DFT results

Formula, Symmetry, Method, Remark, Result
GaAl2Sb2As, "I-4m2, No. 119", DFT (r2SCAN), -, cell volume (Z = 2) 323.1 Å³
NiAs-type niobium monosulfide, -, DFT (r2SCAN), -, cell volume 62.42 Å³; number of atoms in the cell 4
In3Te2, R-3m, DFT (r2SCAN), -, "cell volume (hexagonal axes, 15 atoms) 464.1 Å³"
ReSbO6, R-3, DFT (r2SCAN), -, "cell volume (hexagonal axes, 24 atoms) 291.8 Å³"
Ca2SrBr6, P-62m, AM05, -, cell volume (9 atoms) 252.7 Å³
AgSbCl4, "C2/c, No. 15", r²SCAN+rVV10, -, cell volume 626.6 Å³; number of formula units Z 4
Bi3InS6, "R3m, No. 160", r²SCAN+rVV10, -, cell volume (hexagonal axes) 756.0 Å³; number of atoms in the cell 30
ZnO (zinc oxide), -, DFT (r2SCAN), -, cell volume (4 atoms) 47.51 Å³
Si (silicon), "C2/m, No. 12", Tersoff (force field), -, cell volume 337.1 Å³; number of atoms in the cell 16; volume per atom 21.07 Å³
Pt5Al, "Cmmm, No. 65", PET-MAD-S 1.6 (machine-learned potential), -, cell volume (Z = 2) 179.9 Å³; volume per atom 14.99 Å³
Sc3CuAl3Si2, "P-62m, No. 189", DFT (r2SCAN), -, cell volume 150.5 Å³; number of atoms in the cell 9
HfZr2Ta3Mn6, Cmmm, DFT-PBEsol, doubtful: it relaxed to a cell whose proportions differ from the given one's by over 8%, cell volume (Z = 2) 350.2 Å³; volume per atom 14.59 Å³
MoRu7, "P-6m2, No. 187", DFT-PBEsol, -, cell volume (Z = 1) 108.5 Å³
La3AlO6, "Cmc21, No. 36", DFT (r2SCAN), -, cell volume 622.0 Å³; number of formula units Z 4; volume per atom 15.55 Å³
o-zirconium(IV) nitride, -, DFT (r2SCAN), -, cell volume (28 atoms) 348.0 Å³; volume per atom 12.43 Å³
GaAl3P2As2, "R3m, No. 160", DFT-PBEsol, -, cell volume (hexagonal axes) 517.7 Å³; number of formula units Z 3; volume per atom 21.57 Å³
MoAl, Cmme, PET-OMat-S (machine-learned potential), -, cell volume (8 atoms) 126.2 Å³
LaCu3Rh4O12, "Im-3, No. 204", DFT (r2SCAN), -, cell volume (40 atoms) 413.2 Å³; volume per atom 10.33 Å³
Ni8Sb2P, "C2/m, No. 12", PET-OMat-S (machine-learned potential), -, cell volume 281.0 Å³; number of formula units Z 2
ordered Ba0.5Ca0.5F2, "Cmc21, No. 36", PET-MAD-S 1.6 (machine-learned potential), -, cell volume 421.8 Å³; number of atoms in the cell 24
Mn3Fe6Co2Ni4, "P-1, No. 2", DFT (r2SCAN), doubtful, cell volume (15 atoms) 178.1 Å³
PtSi4, "Ccce, No. 68", PET-OMAD-S (machine-learned potential), -, cell volume (Z = 4) 302.7 Å³
CuN3, I41/a, PBE0, -, cell volume 582.4 Å³; number of formula units Z 8
rocksalt plutonium arsenide, -, PET-OMat-S (machine-learned potential), -, cell volume 200.4 Å³; number of atoms in the cell 8
Mg2LaWO6, R3, SevenNet-0 (machine-learned potential), -, cell volume (hexagonal axes) 369.6 Å³; number of formula units Z 3; volume per atom 12.32 Å³
PdGa5, "I4/mcm, No. 140", DFT (r2SCAN), -, cell volume (24 atoms) 410.9 Å³; volume per atom 17.12 Å³
CdSnS2, "P-4m2, No. 115", DFT (r2SCAN), -, cell volume (4 atoms) 118.0 Å³
CoPtNi3Al3, "Amm2, No. 38", DFT (r2SCAN), -, cell volume (16 atoms) 191.5 Å³
ordered Hg0.5Cd0.5S0.5Te0.5, "R3m, No. 160", PET-OMat-S (machine-learned potential), -, cell volume (hexagonal axes) 376.6 Å³; number of atoms in the cell 12
Ce2PuZrN4, P2/m, DFT (r2SCAN), -, cell volume (8 atoms) 118.0 Å³
KTlSe3, Cmc21, DFT (r2SCAN), -, cell volume 606.9 Å³; number of atoms in the cell 20
LaIr, "Cmcm, No. 63", r²SCAN+rVV10, -, cell volume 188.9 Å³; number of formula units Z 4